| formula | symmetry | method | conventional cell volume [Å³] | number of formula units Z | volume per atom [Å³] |
|---|---|---|---|---|---|
| In₂GaN₃ | P3̄m1 | PET-OMAD-S (machine-learned potential) | 69.20 | 1 | 11.53 |